formula & symmetry & theory & remark & net magnetic moment μ [μ_B/atom] & experimental value \\
\hline
CaMgTi$_2$O$_6$ & #146 & r²SCAN+U & - & 0.00 & - \\
Mg$_4$CeNdSi$_4$ & #139 & DFT-HSE06 & - & 0.41 & - \\
Hf$_2$Co$_6$B & #225 & DFT-r2SCAN & - & 0.32 & - \\
Pb2MgWO6 & Fm-3m & DFT-r2SCAN & - & 0.00 & - \\
MgCd3Sb4 & Pc & r²SCAN+rVV10 & - & 0.00 & - \\
Rb2CoF4 & I4/mmm & r²SCAN+U & - & 0.00 & - \\
PdNiF$_6$ & #148 & BEEF-vdW & - & 0.25 & saturation moment per atom = 0.177 μB (LiSbF6 type, 4.2 K, magnetization vs 1/H) \\
ZrY2GeSe6 & No. 8 & r²SCAN+rVV10 & - & 0.00 & - \\
V$_6$GaAl$_5$ & #71 & DFT-r2SCAN & - & 0.00 & - \\
Ni$_2$CoSe$_4$ & #2 & DFT-r2SCAN & - & 0.00 & - \\
Ta$_2$CoIr$_5$ & #38 & DFT-r2SCAN & - & 0.00 & - \\
CsEr$_2$Ag$_3$Te$_5$ & #63 & HSEsol & 4f moments left out & 0.00 & - \\
MnCo$_2$Pd$_5$ & #65 & WC & - & 1.13 & - \\
Cs$_2$Al$_2$GeTeO$_9$ & #11 & DFT-HSE06 & - & 0.00 & - \\